We ran PET-MAD-S 1.6 (machine-learned potential) on AlGa5N4As2 (P3m1) and found that its unit-cell volume is 174.4 Å³ and its number of formula units Z is 1.
When BaNiSn2Ge (I4mm) is calculated with HSE06 hybrid DFT, the unit-cell volume is 234.9 Å³, the number of formula units Z is 2 and the volume per atom is 23.49 Å³.
When BiTe (P-3m1) is calculated with DFT (PBEsol), the unit-cell volume (12 atoms) is 403.7 Å³.
When In2Ag2Ca (P4/nmm) is calculated with r2SCAN meta-GGA, the unit-cell volume (Z = 2) is 240.5 Å³.